[r²SCAN] (010)-oriented fergusonite holmium orthoniobate surface, outermost layer 2 O, subsurface Ho (remark: 4f levels left out): isotropic surface stress f (tensile positive) = 1.2 N/m
[HSE06 + SOC] MgSr₄Si₂N₆ (Fddd), mobile electrons: Seebeck coefficient at 600 K and a carrier concentration of 1e+18 cm⁻³ = -458 uV/K, Seebeck coefficient at 600 K and a carrier concentration of 1e+19 cm⁻³ = -264 uV/K, Seebeck coefficient at 600 K and a carrier concentration of 1e+20 cm⁻³ = -105 uV/K, Seebeck coefficient at 600 K and a carrier concentration of 1e+21 cm⁻³ = -56 uV/K
[r²SCAN] RhTaP (Pnma): unscreened Drude plasma energy = 3.20 eV, lowest principal unscreened plasma frequency = 3.07 eV, solar absorptance of an opaque sample = 48 %, VLT (10 nm film) = 20 %, avg. Im ε_inter for λ from 800 to 2500 nm = 25
[HSE06] (0001)-oriented Ru₃HfBa₄O₁₂ surface (R3̄m), outermost layer Ru, subsurface Ba, from the bulk band edges: valence band maximum below the vacuum level = 4.5 eV